When Co1 Fe1 O6 Sb1 [#163] is calculated with r2SCAN+U, the asymptotic Curie temperature is -31 K.
We ran LDA on intermetallic W₄Mo₃ [#166] and found that its density of states within about 0.2 eV of the Fermi energy is 0.526 states/eV per atom.
We ran r2SCAN+D3(BJ) on O12 Sb6 W1 [#148] (remark: doubtful) and found that its me* is 1.24 m₀.
We ran r2SCAN on intermetallic NiAl₆ [#10] (ISPIN = 1) and found that its density ρ is 3.36 g/cm^3, its cohesive energy is 3.92 eV/atom and its DOS at EF is 0.341 per eV per atom.
When PaU₂PuAs₄ (protactinium uranium plutonium arsenide) [#10] is calculated with r2SCAN, the minimum protactinium–arsenic bond distance d_min is 2.92 Å, the minimum uranium–arsenic bond distance d_min is 2.92 Å and the minimum plutonium–arsenic bond distance d_min is 2.94 Å.
We ran PBEsol+U on MnFeTi2O6 [P1] (remark: signs depend on the cell's orientation) and found that its piezoelectric matrix element d11 (strain-charge form) is -0.7 pC/N, its piezoelectric matrix element d12 (strain-charge form) is 0.0 pC/N, its piezoelectric matrix element d13 (strain-charge form) is 0.0 pC/N, its piezoelectric matrix element d14 (strain-charge form) is 2.5 pC/N, its piezoelectric matrix element d15 (strain-charge form) is -1.5 pC/N and its piezoelectric matrix element d16 (strain-charge form) is 1.0 pC/N.
We ran r2SCAN+rVV10 on As1 Ba1 Ca1 I1 [#160] and found that its I 5p electron count per atom (filled states) is 5.7 and its occupied I 5p band center relative to the valence band maximum is -3.51 eV.
We ran r2SCAN+rVV10 on Ba2Ca4Bi3F2 [I4/mmm] and found that its mean Ba Bader volume is 33.2 Å³, its mean Ca Bader volume is 14.7 Å³, its mean Bi Bader volume is 55.2 Å³ and its mean F Bader volume is 16.5 Å³.
When HfPt₅Ge (hafnium platinum germanide) [#123] is calculated with r2SCAN, the rigidity modulus is 86 GPa and the Young's modulus (Y) is 230 GPa.
When La₅Se₆ (lanthanum selenide) [#12] is calculated with r2SCAN+rVV10, the La 5d PDOS at EF (states/eV/La atom) is 0.81, the La 4f PDOS at EF (states/eV/La atom) is 0.15 and the Se 4p PDOS at EF (states/eV/Se atom) is 0.064.
When RhSCl [P3m1] is calculated with r2SCAN+rVV10, the principal component of the electric field gradient at the rhodium site is -3.55 ×10²¹ V/m², the Rh quadrupolar asymmetry parameter ηQ is 0.00, the principal component of the electric field gradient at the sulfur site is -9.90 ×10²¹ V/m², the S quadrupolar asymmetry parameter ηQ is 0.00, the magnitude of the S quadrupole coupling constant is 16.6 MHz and the highest NQR transition frequency for S is 8.30 MHz.
We ran r2SCAN with HSE06 band edges on Se at the P position (Se(P)) in boron subphosphide [#166] (at the chemical potential limit most favorable to the defect) (remark: further charges may be stable) and found that its E_f(q = +1, EF = E_VBM) is -1.29 eV and its E_f(q = 0, EF = E_VBM) is 0.81 eV.
When Ca2IrPtAl4 [Amm2] is calculated with r2SCAN, the mean Ca Bader volume is 14.2 Å³, the mean Ir Bader volume is 40.5 Å³, the mean Pt Bader volume is 38.7 Å³ and the mean Al Bader volume is 13.2 Å³.
When ussingite (Na₂AlSi₃O₈(OH)) (absolute temperature 300 K) is calculated with r2SCAN, the lattice component of thermal conductivity (κl) is 2.1 W/m·K, the phonon thermal conductivity of the isotopically pure crystal is 2.1 W/m·K, the lattice thermal conductivity including grain-boundary scattering (100 nm grains) is 1.9 W/m·K, the thermal diffusivity α (lattice only) is 1.0 mm²/s, the CV per unit volume is 2.09 MJ/(m³ K) and the anharmonic phonon linewidth as a percentage of phonon frequency (weighted by heat capacity) is 3.3.
We ran HSE06 on the (102) surface of Cu2BeSnSe4 [I-4] (ending in Se over Cu2BeSnSe, from the bulk band edges) and found that its surface electron affinity χ is 4.66 eV.
When Ba1 Br1 Se1 Tl1 [#166] is calculated with r2SCAN+rVV10, the enthalpy of formation is -1.63 eV/atom.
When Cu1 Fe5 O24 P6 [#146] is calculated with r2SCAN+U, the enthalpy of formation is -2.07 eV/atom.
When HgV2(P2O7)2 [P-1] is calculated with r2SCAN+U (remark: without LO-TO splitting), the highest phonon wavenumber at q = 0 (without LO–TO splitting) is 1269 cm-1.
We ran r2SCAN on LaPd₃Ge₂ (lanthanum palladium germanide) [#194] and found that its Ge 4s electron count per atom (filled states) is 1.4, its normalized first moment of the occupied Ge 4s projected density of states about EF is -8.88 eV, its Ge 4p electron count per atom (filled states) is 2.8 and its normalized first moment of the occupied Ge 4p projected density of states about EF is -3.20 eV.
When Pd5 Sb1 Te1 [#123] is calculated with r2SCAN, the N(EF) with SOC is 0.57 per eV per atom.
We ran r2SCAN on Ba₃AcIr₂O₉ (barium actinium iridium oxide) [#194] and found that its N(EF) with SOC is 0.45 per eV per atom.
We ran r2SCAN+rVV10 with HSE06 band edges on cubic BaNbO₃ (100)/orthorhombic lead zirconate (001) (remark: this method failed a lab check: a barrier's change between two metals on one substrate) and found that its Schottky barrier height for electrons is 0.02 eV and its Schottky barrier height for holes is 3.51 eV.
We ran r2SCAN on IrPd₆Ge (iridium palladium germanide) [#225] and found that its cell volume per atom is 14.7 Å3/atom.
When Ge3 O12 Sb4(110) [#220] is calculated with band alignment in G0W0 (on r2SCAN's bands), the surface ionisation potential of the most stable crystal face from one-shot GW is 7.91 eV and the G0W0 electron affinity of the most stable surface is 2.30 eV.